According to r²SCAN, intermetallic CaY5Ag4 (No. 123) has an ε1 at 633 nm of -5.6 and an imaginary part of the dielectric constant at a wavelength of 633 nm of 7.1.
According to r²SCAN, intermetallic CuAu12Zn3 (No. 123) has an ε1 at 633 nm of -12 and an imaginary part of the dielectric constant at a wavelength of 633 nm of 3.9.
According to r²SCAN, ThSi2-type gadolinium disilicide has an ε1 at 633 nm of -8.9 and an imaginary part of the dielectric constant at a wavelength of 633 nm of 17.
According to r²SCAN, intermetallic SrRhInSn (No. 160) has an ε1 at 633 nm of -4.1 and an imaginary part of the dielectric constant at a wavelength of 633 nm of 12.
At the r²SCAN+U level, the sodium copper fluoride NaCu3F6 (No. 65) shows an ε1 at 633 nm of 2.6 and an imaginary part of the dielectric constant at a wavelength of 633 nm of 0.18.
According to r²SCAN, CrMnCoGa (F-43m) has an ε1 at 633 nm of 12 and an imaginary part of the dielectric constant at a wavelength of 633 nm of 17.
At the r²SCAN level, Sr2MgPt2In3 (Cm) shows an ε1 at 633 nm of -2.1 and an imaginary part of the dielectric constant at a wavelength of 633 nm of 12.
At the r²SCAN+rVV10 level, SrLa4Y3Te8 (R-3m) shows an ε1 at 633 nm of -0.53 and an imaginary part of the dielectric constant at a wavelength of 633 nm of 3.2.
At the r²SCAN level, Cu3AsSeS3 (No. 8) shows an ε1 at 633 nm of 8.8 and an imaginary part of the dielectric constant at a wavelength of 633 nm of 6.0.
According to r²SCAN, intermetallic Mg2RhAu5 (No. 55) has an ε1 at 633 nm of -7.8 and an imaginary part of the dielectric constant at a wavelength of 633 nm of 23.
According to r²SCAN, the ytterbium palladium arsenide YbPd2As2 (No. 139) has an ε1 at 633 nm of -2.4 and an imaginary part of the dielectric constant at a wavelength of 633 nm of 14.
According to r²SCAN, intermetallic CaRh2Al3 (No. 63) has an ε1 at 633 nm of -5.2 and an imaginary part of the dielectric constant at a wavelength of 633 nm of 12.
At the r²SCAN level, the zirconium indium sulfide Zr3InS (No. 63) shows an ε1 at 633 nm of 1.3 and an imaginary part of the dielectric constant at a wavelength of 633 nm of 19.
According to r²SCAN, intermetallic Ti5FeCo4 (No. 123) has an ε1 at 633 nm of 13 and an imaginary part of the dielectric constant at a wavelength of 633 nm of 21.
According to r²SCAN, intermetallic YSc2Mg6 (No. 191) has an ε1 at 633 nm of -11 and an imaginary part of the dielectric constant at a wavelength of 633 nm of 14.
At the r²SCAN level, the titanium molybdenum silicide TiMoSi (No. 62) shows an ε1 at 633 nm of 6.7 and an imaginary part of the dielectric constant at a wavelength of 633 nm of 28.
According to r²SCAN, the francium rubidium zinc fluoride Fr2RbZnF6 (No. 225) has an ε1 at 633 nm of 2.5 and an imaginary part of the dielectric constant at a wavelength of 633 nm of 0.02.
At the r²SCAN level, the strontium nickel copper arsenide Sr2Ni3CuAs4 (No. 115) shows an ε1 at 633 nm of -4.5 and an imaginary part of the dielectric constant at a wavelength of 633 nm of 6.3.
At the r²SCAN level, intermetallic Ti2CoAg (No. 123) shows an ε1 at 633 nm of -0.10 and an imaginary part of the dielectric constant at a wavelength of 633 nm of 17.
At the r²SCAN level, the lanthanum palladium antimonide LaPd4Sb (No. 65) shows an ε1 at 633 nm of -5.3 and an imaginary part of the dielectric constant at a wavelength of 633 nm of 14.
According to r²SCAN, CaPtZn (Cmcm) has an ε1 at 633 nm of -8.0 and an imaginary part of the dielectric constant at a wavelength of 633 nm of 9.9.
According to r²SCAN+rVV10, NH4InI3 (No. 25) has an ε1 at 633 nm of 3.4 and an imaginary part of the dielectric constant at a wavelength of 633 nm of 0.45.
At the r²SCAN level, Y2Al2GeSi (No. 38) shows an ε1 at 633 nm of 4.6 and an imaginary part of the dielectric constant at a wavelength of 633 nm of 22.
At the r²SCAN level, CaPtCd2 (Pnma) shows an ε1 at 633 nm of -7.9 and an imaginary part of the dielectric constant at a wavelength of 633 nm of 13.
At the r²SCAN level, intermetallic Ru2CrGa (No. 225) shows an ε1 at 633 nm of 14 and an imaginary part of the dielectric constant at a wavelength of 633 nm of 37.
According to r²SCAN, intermetallic BaLa2Cu6 (No. 191) has an ε1 at 633 nm of -8.5 and an imaginary part of the dielectric constant at a wavelength of 633 nm of 9.1.
At the r²SCAN level, the titanium rhenium silicide TiReSi (No. 189) shows an ε1 at 633 nm of 24 and an imaginary part of the dielectric constant at a wavelength of 633 nm of 33.
According to r²SCAN, intermetallic Pd7In (No. 139) has an ε1 at 633 nm of -12 and an imaginary part of the dielectric constant at a wavelength of 633 nm of 18.
According to r²SCAN, intermetallic La2Au2Ga3 (No. 12) has an ε1 at 633 nm of -3.9 and an imaginary part of the dielectric constant at a wavelength of 633 nm of 22.
According to r²SCAN, Sc4AsS2 (No. 63) has an ε1 at 633 nm of -0.20 and an imaginary part of the dielectric constant at a wavelength of 633 nm of 12.
At the r²SCAN level, La2PtCuAu (P21/m) shows an ε1 at 633 nm of -2.8 and an imaginary part of the dielectric constant at a wavelength of 633 nm of 14.
At the r²SCAN level, intermetallic BaAu2Sn (No. 166) shows an ε1 at 633 nm of -4.2 and an imaginary part of the dielectric constant at a wavelength of 633 nm of 5.8.